At the PET-OMAD-S (machine-learned potential) level, Au5Cu2 [C2/c] shows a unit cell volume (28 atoms) of 434.3 Å³.

According to r2SCAN, the lithium ruthenium vanadium oxide Li₂RuVO₆ [No. 7] has a conventional cell volume of 190.4 Å³, a number of atoms in the cell of 20 and a volume per atom of 9.520 Å³.